CaPd$_5$ (space group F$\bar{4}$3m, No. 216) by mBEEF => electronic density of states near the Fermi level (within about 0.2 eV) 0.645 states/eV per atom
Tl$_2$AgNp$_3$S$_8$ (space group Cm, No. 8) by hybrid DFT (HSE06) => computed minimum vertical gap between the valence and conduction bands 0.65 eV
Nb2Co3Ni3 (space group C222) by MS0 => volume 12.1 Å3/atom
TiTa$_4$W$_5$ (space group P4/mmm, No. 123) by DFT (r2SCAN) => DOS(E$_F$) 0.94 per eV per atom
IrGa$_2$ (space group Cmcm, No. 63) by DFT (r2SCAN) => abs. cross section per particle volume (small sphere in water, 400–700 nm) 10 μm²/μm³, abs. cross section per particle volume (small sphere in water, 700–1350 nm) 5.2 μm²/μm³
ZrTe (10$\bar{1}$0)/NaCl (100), fit 2 by r2SCAN+rVV10 (remark: this method failed a lab check: work of separation) => work per unit area to separate the interface into two free surfaces 0.321 J m-2
Sr2Ni4GeSi (space group P-3m1) by DFT (r2SCAN) => energy width ΔE of the hyperbolic window 0.91 eV, interband ε$_2$ averaged over 800–2500 nm 7.1
Sr$_2$Pd$_2$Al$_3$ (space group C2/m, No. 12) by DFT (r2SCAN) => shear modulus of elasticity 32.9 GPa, Young's modulus 84.3 GPa, Poisson's ratio ν 0.28, density 4.93 g/cm3, bulk modulus (K) 62.6 GPa, universal elastic anisotropy index 1.5
BaMgPt2Ga (space group I-4m2) by DFT (r2SCAN) => 450 nm reflectance 43 %, 550 nm reflectance 52 %, 633 nm reflectance 59 %, 650 nm reflectance 59 %
Ta$_2$Ni$_3$Se$_8$ (space group Pbam, No. 55) by hybrid DFT (HSE06) => computed minimum vertical gap between the valence and conduction bands 1.01 eV, computed E$_{gap}$ with SO coupling 0.76 eV
BiInO3 (space group Pna21) by r2SCANh => computed energy band gap 4.19 eV
inverse spinel MgIn$_2$O$_4$ (space group P4$_1$22, No. 91), calculated at 600 K by DFT (r2SCAN) => median mean free path Λ of thermal energy carriers 98 nm, median velocity of the phonons responsible for heat conduction 3.3 km s⁻¹, median τ of heat-carrying phonons 22 ps
Hf2ZrTa3Mn6 (space group Cmmm) by SevenNet-l3i5 (machine-learned potential) => bulk modulus 176 GPa
V$_3$Ru (space group Immm, No. 71), cell parameters taken from Nb$_3$Ru by DFT (r2SCAN) (remark: without LO-TO splitting) => highest Γ-point phonon frequency 233 cm⁻¹
ScInS$_2$ (space group P6$_3$/mmc, No. 194) by DFT (LDA) => lowest Γ-point phonon frequency excluding acoustic modes (imaginary reported as negative) 38.63 cm⁻¹
FeGaAl (space group I4mm, No. 107) by DFT (r2SCAN) => average energy of a set of vacancies 1.58 eV
Mo$_3$VSi$_4$ (space group Pmmm, No. 47) by PET-OMat-S (machine-learned potential) => lowest Γ-point phonon frequency excluding acoustic modes (imaginary reported as negative) -153.3 cm⁻¹
YAM (Y$_4$Al$_2$O$_9$), point defect V$_{Al}$, Wyckoff 4e, x = 0.09, y = 0.68, z = 0.38 by r2SCAN with HSE06 band edges => luminescence band width at 300 K for capture of an electron by the defect with charge -2 0.75 eV
W$_6$AlSi (space group Pm$\bar{3}$, No. 200) by DFT (r2SCAN) => single-crystal elastic constant C11 564 GPa, single-crystal elastic constant C12 142 GPa, single-crystal elastic constant C44 130 GPa
BaIr3Ga2 (space group P6/mmm) by DFT (r2SCAN) => PDOS(E$_F$) of barium 5d orbitals per eV per atom of Ba 0.22, PDOS(E$_F$) of iridium 5d orbitals per eV per atom of Ir 0.65, PDOS(E$_F$) of gallium 4s orbitals per eV per atom of Ga 0.049, PDOS(E$_F$) of gallium 4p orbitals per eV per atom of Ga 0.26
LuPt$_2$Cu$_3$ (space group R3m, No. 160) by DFT (r2SCAN) => EFG tensor eigenvalue V$_{zz}$ for Lu 5.01 ×10²¹ V/m², asymmetry parameter η of the Lu EFG tensor 0.00, Lu quadrupolar coupling magnitude 423 MHz, maximum lutetium nuclear quadrupole resonance (NQR) frequency 90.7 MHz, EFG tensor eigenvalue V$_{zz}$ for Cu -4.38 ×10²¹ V/m², asymmetry parameter η of the Cu EFG tensor 0.93
Li$_3$Ba$_2$NbN$_4$ (space group C2/c, No. 15) by LAK => computed energy band gap 2.98 eV
Sc$_2$FePtC (space group P4/mmm, No. 123) by DFT (r2SCAN) => PDOS(E$_F$) of scandium 3d orbitals per eV per atom of Sc 0.65, PDOS(E$_F$) of iron 3d orbitals per eV per atom of Fe 0.65, PDOS(E$_F$) of platinum 5d orbitals per eV per atom of Pt 0.22, PDOS(E$_F$) of carbon 2p orbitals per eV per atom of C 0.15
Ti$_2$TaO$_6$ (space group P$\bar{4}$2$_1$m, No. 113) by r2SCAN+U => bulk modulus 227 GPa
LaCdTl (space group P63/mmc) by DFT (r2SCAN) => shear modulus of elasticity 33.1 GPa, Young's modulus 82.4 GPa, Poisson's ratio ν 0.24, density 8.91 g/cm3, bulk modulus (K) 50.3 GPa, universal elastic anisotropy index 0.80
CaAu6Ga (space group P4/mmm) by DFT (r2SCAN) => product of resistivity and electron mean free path along the least favourable axis 23.1 ×10⁻¹⁶ Ω m²
Mg(OH)$_2$ (0001)/1L WS$_2$ by r2SCAN+rVV10 (remark: an idealized interface; this method failed its lab check) => inverse interfacial capacitance density at fixed ionic positions 7.2 m²/F, EOT increase with ions held fixed 2.5 Å
La$_2$ScPd$_2$ (space group P4/mbm, No. 127) by DFT (r2SCAN) => Sc quadrupolar coupling magnitude 5.58 MHz, maximum scandium nuclear quadrupole resonance (NQR) frequency 1.20 MHz, EFG tensor eigenvalue V$_{zz}$ for Pd 8.15 ×10²¹ V/m², asymmetry parameter η of the Pd EFG tensor 0.84, Pd quadrupolar coupling magnitude 130 MHz, maximum palladium nuclear quadrupole resonance (NQR) frequency 35.3 MHz
In2(BF4)F (space group Cm) by r2SCAN+rVV10 => number of electrons in occupied 2p states per F atom 5.5, normalized first moment of the occupied F 2p projected density of states about the VBM -6.25 eV
FeB (space group Cmcm, No. 63), strained +4.5% in shear between [100] and [001] by CHGNet 0.3.0 (machine-learned potential) => lowest Γ-point phonon frequency excluding acoustic modes (imaginary reported as negative) 146.1 cm⁻¹
Au$_6$InSb (space group P4/mmm, No. 123) by DFT (r2SCAN) => number of electrons in occupied 5d states per Au atom 9.7, mean energy of the filled gold 5d states measured from the Fermi level -4.52 eV, number of electrons in occupied 5s states per In atom 1.3, mean energy of the filled indium 5s states measured from the Fermi level -6.24 eV, number of electrons in occupied 5p states per In atom 2.4, mean energy of the filled indium 5p states measured from the Fermi level -4.39 eV
Sn$_2$H$_3$CPO$_3$Cl$_2$(01$\bar{1}$) slab (space group P$\bar{1}$, No. 2), terminated by SnH over Cl, from the bulk band edges by hybrid DFT (HSE06) => surface electron affinity χ 2.05 eV